Calculations on Ca2Rh2Ag intermetallic in C2/m, no. 12 with HSE06 yield a unit cell volume (10 atoms) of 211.9 Å³. Calculations on KTlO in R-3m with rev-vdW-DF2 yield a unit cell volume (hexagonal axes) of 423.6 Å³, a number of formula units Z of 6 and a volume per atom of 23.54 Å³. With PET-MAD-S 1.6 (machine-learned potential), we obtain for Mg3ZnO4 (magnesium zinc oxide) in Pmmm, no. 47 a unit-cell volume of 75.14 Å³, a number of atoms in the cell of 8 and a volume per atom of 9.393 Å³. Calculations on Mg(ClO2)2 in P2_1/c, no. 14 with r2SCAN+rVV10 yield a volume of the conventional unit cell of 192.4 Å³ and a number of formula units Z of 2. Calculations on β-V2O(PO4) in I4_1/amd, no. 141 with PBE yield a volume of the conventional unit cell of 363.5 Å³ and a number of formula units Z of 4. With r2SCAN+U, we obtain for Ba2CuUO6 (barium copper uranium oxide) in I4/m, no. 87 a volume of the unit cell of 297.6 Å³ and a number of atoms in the cell of 20. With optB88-vdW, we obtain for ZrTaSn in P4/nmm a volume of the conventional unit cell (6 atoms) of 127.6 Å³. With r2SCAN+rVV10, we obtain for NbMnNiAl intermetallic in F-43m, no. 216 a cell volume V (Z = 4) of 209.3 Å³. Calculations on Mg2Hg2Se3S in Pm, no. 6 with PET-OMAD-S (machine-learned potential) yield a unit-cell volume (8 atoms) of 212.0 Å³. With PBEsol, we obtain for chalcopyrite BeSiAs2 a cell volume V (Z = 4) of 301.2 Å³. Calculations on Cs8TaNbAs2S6 in P1 with HSE06+D3 yield a conventional cell volume (18 atoms) of 626.8 Å³. With HSE06, we obtain for Cd2Pb2PSb3 in C2, no. 5 a unit-cell volume of 541.0 Å³ and a number of formula units Z of 2. With PBE, we obtain for CaZnSSe in P3m1, no. 156 a unit cell volume (Z = 2) of 220.7 Å³. With r2SCAN+rVV10, we obtain for K2SnO2 (potassium tin oxide) in P2_12_12_1, no. 19 a conventional cell volume of 422.8 Å³ and a number of atoms in the cell of 20. With r2SCAN, we obtain for NaLiBrCl in R3m, no. 160 a volume of the unit cell (hexagonal axes, 12 atoms) of 256.2 Å³ and a volume per atom of 21.35 Å³. With rev-vdW-DF2, we obtain for Al3In2GaSe6 in Cm a unit cell volume (Z = 2) of 636.9 Å³ and a volume per atom of 26.54 Å³.